Simulation summary

Within SevenNet-l3i5 (machine-learned potential), ZrV₃Si₈ [C222, #21] is found to have a unit-cell volume (24 atoms) of 329.9 Å³. Within PBEsol, hexagonal Ni₂P is found to have a unit cell volume of 96.84 Å³, a number of formula units Z of 3 and a volume per atom of 10.76 Å³. B2 HfCo [Pm3̄m, #221] was studied in PET-OMat-S (machine-learned potential), where its cell volume V equals 31.49 Å³, its number of atoms in the cell equals 2 and its volume per atom equals 15.75 Å³. Te₇S [P3₂21, #154] was studied in r²SCAN+rVV10, where its cell volume V (24 atoms) equals 804.5 Å³ and its volume per atom equals 33.52 Å³. Ba₃MnO₅ [I4/mcm, #140] was studied in r²SCAN+U, where its volume of the conventional unit cell (Z = 4) equals 623.5 Å³. Within LAK, wurtzite GaN [P6₃mc, #186] is found to have a cell volume (Z = 2) of 47.14 Å³. Within HSE06, Hf₂NbB₆ [P6/mmm, #191] is found to have a unit cell volume (9 atoms) of 85.78 Å³. Within r2SCAN, Ni₈P₃ [R3̄c, #167] is found to have a unit cell volume (hexagonal axes, Z = 12) of 1386 Å³. NaBiO₂ [Fdd2, #43] was studied in r²SCAN+rVV10, where its cell volume equals 480.6 Å³ and its number of formula units Z equals 8. Within PET-OMAD-S (machine-learned potential), wurtzite CdTe [P6₃mc, #186] is found to have a unit cell volume (Z = 2) of 137.0 Å³. Within rSCAN, IrSi₂ [Fm3̄m, #225] is found to have a unit-cell volume (12 atoms) of 183.6 Å³. LiAgC₂ [P6̄m2, #187] was studied in r2SCAN, where its unit-cell volume (Z = 1) equals 65.56 Å³. Within OFR2, Y3As2Bi [P-3m1] is found to have a cell volume of 155.8 Å³ and a number of formula units Z of 1. Within PBEsol, GaAl₇ [P4/mmm, #123] is found to have a unit cell volume of 130.2 Å³ and a number of formula units Z of 1. BaSrTi₂O₆ [R3m, #160] was studied in rigid-ion Morse (force field) (remark: doubtful), where its conventional cell volume (hexagonal axes) equals 373.9 Å³, its number of atoms in the cell equals 30 and its volume per atom equals 12.46 Å³. MgSn₂CdTe₄ [P2/m, #10] was studied in PET-MAD-S 1.6 (machine-learned potential), where its cell volume (8 atoms) equals 239.2 Å³. ZrGeTe4 [Cmc21] was studied in HSE06+D3, where its volume of the conventional unit cell (Z = 4) equals 654.2 Å³. Within r2SCAN, Sn₇Ge₃ [C2/m, #12] is found to have a unit cell volume of 1256 Å³ and a number of atoms in the cell of 40. Sc₂W₂BC₂ [P1, #1] was studied in PBEsol, where its cell volume equals 182.0 Å³ and its number of formula units Z equals 2. half-Heusler MgNiSb [F4̄3m, #216] was studied in r2SCAN, where its volume of the conventional unit cell (12 atoms) equals 219.6 Å³. Sn₅C₃Ge₂ [Imm2, #44] was studied in LDA, where its cell volume (20 atoms) equals 383.9 Å³. zinc-blende GaP [F-43m] was studied in RPBE+D3, where its unit cell volume (8 atoms) equals 168.5 Å³. Within r2SCAN, Ba₃Sc₂S₆ [I4/mmm, #139] is found to have a volume of the unit cell (Z = 2) of 611.3 Å³. Within HSEsol, AlB2-type MgB₂ is found to have a cell volume of 28.23 Å³ and a number of atoms in the cell of 3.